crystal; space group; method; result
half-Heusler LiMgP; F-43m; MACE-MPA-0 (machine-learned potential); volume of the conventional unit cell (Z = 4) 214.8 Å³
BaSrCl4; R-3m; r2SCAN+rVV10; "cell volume V (hexagonal axes) 542.2 Å³; number of formula units Z 3"
NbMo4; I4/m; SG4; "cell volume 157.4 Å³; number of atoms in the cell 10; volume per atom 15.74 Å³"
Zn5S2Se2Te; Imm2; Stillinger-Weber (force field); "volume of the conventional unit cell 459.2 Å³; number of formula units Z 2"